{"formula": "FeRh₂Ir₅ intermetallic", "sg": "I4/mmm", "xc": "r²SCAN", "E_f [eV/atom]": -0.1}
{"formula": "platinum silver boride Pt₆AgB₃", "sg": "Cm", "xc": "r²SCAN", "Fermi-level density of states [per eV per atom]": 0.32}
{"formula": "L12 Cu₃Al", "xc": "r²SCAN", "net magnetic moment μ [Bohr magnetons per atom]": 0.0}
{"formula": "NiAs-type barium monoxide", "sg": "P6₃/mmc", "case": "(112̄0)-plane biaxial strain: -2%", "xc": "HSE06", "calculated lowest direct bandgap [eV]": 3.796, "E(ε) − E(0) [meV/atom]": 6.959, "average in-plane stress (tensile positive) [GPa]": -2.731, "lab value": "unstrained BaO (NaCl type, Fm-3m): smallest direct gap = 3.98 eV (single crystal, 2 K, direct gap at X point)"}
{"formula": "SnCdSeTe", "sg": "R3m", "case": "in the unit cell of SnGeSeTe", "xc": "HSE06", "calculated energy gap [eV]": 0.0}
{"formula": "zirconium ruthenium antimonide Zr₃Ru₄Sb", "sg": "R3̄m", "case": "121Sb Mössbauer spectrum", "xc": "r²SCAN", "Sb isomer shift relative to InSb [mm/s]": 2.99, "e²qQ for Sb [mm/s]": 0.18, "Vzz(Sb) [×10²¹ V/m²]": -0.41, "Sb quadrupolar asymmetry parameter ηQ": 0.00}
{"formula": "TiRuCoGa", "sg": "F-43m", "case": "at 4 GPa", "xc": "PBEsol", "frequency of the lowest Γ-point optical mode (negative values denote imaginary frequencies) [cm-1]": 236.0}
{"formula": "CaTaNbIr₂ intermetallic", "sg": "I4̄m2", "xc": "r²SCAN", "calcium 3d density of states at the Fermi energy per eV per calcium atom": 0.37, "tantalum 5d density of states at the Fermi energy per eV per tantalum atom": 0.62, "niobium 4d density of states at the Fermi energy per eV per niobium atom": 0.69, "iridium 5d density of states at the Fermi energy per eV per iridium atom": 0.18}